Bi2ClCrSe4 (C2/m) was studied in r2SCAN+rVV10, where its effective mass of holes at an angle of 12° to [101] equals 0.42 m_e, its hole effective mass along the b axis equals 0.65 m_e and its effective mass of holes at an angle of 8° to [10−1] equals 1.7 m_e.

Within r2SCAN, AlBa2Cu2F12 (P-1) is found to have a m_h* along a of 5.3 m_e.